Q: What does DFT-PBEsol give for Al3PAs2 (space group I4/mmm)?
A: The bulk elastic modulus is 95 GPa.